Cs2Rb2AuI2Cl (space group P2/m) / HSE06 / calculated band gap 3.99 eV
Sc4Ag3Sn (space group P4/mmm) / r2SCAN / shear modulus 34.6 GPa / Young's modulus 91.6 GPa / Poisson ratio 0.32 / density 6.26 g/cm³ / hydrostatic bulk modulus 86.3 GPa / universal anisotropy index 1.3
Hf$_{2}$Ni$_{9}$Ge (space group #123) / r2SCAN (remark: metallic, and in good metals electrons carry most of the heat) / bulk over shear modulus 2.08 / longitudinal sound speed 5.50 km/s / transverse sound speed 2.98 km/s / mean sound speed 3.32 km/s / Debye temperature 431 K / minimum lattice thermal conductivity 1.2 W/(m K)
Cu$_{2}$MnSnSe$_{3}$S (space group #8) / r2SCAN / energy above hull 30 meV/atom / cohesive energy 3.62 eV/atom / density 5.19 g/cm³ / formation energy with spin-orbit coupling -0.515 eV/atom